DFT results

According to r2SCAN, the (100) surface of La5CoAu2 (space group Pbam) (13.5 Å film) has a mean distance to the nearest neighbour of 2.883 Å, a distance between the film's outermost nuclei of 11.99 Å and a shortest distance between two atoms of 2.632 Å.